DFT results

With r2SCAN, we obtain for ZnSiAsP (No. 24) a conduction band edge slope dE_c/dT at 300 K with fixed lattice parameters of -0.18 meV/K, a zero-point shift ΔE_CBM excluding lattice expansion of -39 meV and a CBM renormalization at 300 K without thermal expansion of -74 meV.

With r2SCAN, we obtain for rock-salt YN a temperature coefficient of the valence band edge at 300 K (fixed lattice) of -0.05 meV/K, a zero-point renormalization of the valence band maximum at fixed lattice parameters of 52 meV and a valence band edge shift at 300 K (fixed lattice) of 36 meV.

With r2SCAN, we obtain for ZnCd3Te4 (No. 121) a conduction band edge slope dE_c/dT at 300 K with fixed lattice parameters of -0.13 meV/K, a zero-point shift ΔE_CBM excluding lattice expansion of -14 meV and a CBM renormalization at 300 K without thermal expansion of -47 meV.

With r2SCAN, we obtain for In2Si2O7 (No. 12) a temperature coefficient of the valence band edge at 300 K (fixed lattice) of 0.75 meV/K, a zero-point renormalization of the valence band maximum at fixed lattice parameters of 474 meV and a valence band edge shift at 300 K (fixed lattice) of 606 meV.

Calculations on BaTe3 (No. 113) with r2SCAN yield a conduction band edge slope dE_c/dT at 300 K with fixed lattice parameters of -0.24 meV/K, a zero-point shift ΔE_CBM excluding lattice expansion of -28 meV and a CBM renormalization at 300 K without thermal expansion of -84 meV.

Calculations on Mo2Se3S (No. 156) with r2SCAN yield a temperature coefficient of the valence band edge at 300 K (fixed lattice) of 0.01 meV/K, a zero-point renormalization of the valence band maximum at fixed lattice parameters of 4 meV and a valence band edge shift at 300 K (fixed lattice) of 5 meV.